DFT results

Within DFT-r2SCAN, CaYPd4Sn2 [P-6m2] is found to have an intraband plasma frequency of 5.55 eV, an rms band velocity at the Fermi level of 7.02 ×10⁵ m/s, a λ × ρ_0 of 11.7 ×10⁻¹⁶ Ω m², a plasma frequency along the direction where it is lowest of 4.17 eV, a highest plasma frequency ω_p in any direction of 6.13 eV and a figure of merit ρλ along the optimal transport axis of 9.88 ×10⁻¹⁶ Ω m². monoclinic Rb₂Cu₂AuBr₆ [No. 12] was studied in r2SCAN+rVV10, where its intraband plasma frequency equals 1.54 eV, its rms band velocity at the Fermi level equals 3.52 ×10⁵ m/s, its λ × ρ_0 equals 77.3 ×10⁻¹⁶ Ω m², its plasma frequency along the direction where it is lowest equals 0.11 eV, its highest plasma frequency ω_p in any direction equals 2.34 eV and its figure of merit ρλ along the optimal transport axis equals 34.2 ×10⁻¹⁶ Ω m². cubic HoIr [No. 221] was studied in DFT-r2SCAN, where its intraband plasma frequency equals 3.85 eV, its rms band velocity at the Fermi level equals 6.50 ×10⁵ m/s and its λ × ρ_0 equals 25.9 ×10⁻¹⁶ Ω m². rhombohedral Ti₂V₃Co [No. 166] was studied in DFT-r2SCAN, where its intraband plasma frequency equals 2.84 eV, its rms band velocity at the Fermi level equals 3.07 ×10⁵ m/s, its λ × ρ_0 equals 19.5 ×10⁻¹⁶ Ω m², its plasma frequency along the direction where it is lowest equals 2.64 eV, its highest plasma frequency ω_p in any direction equals 3.22 eV and its figure of merit ρλ along the optimal transport axis equals 14.4 ×10⁻¹⁶ Ω m².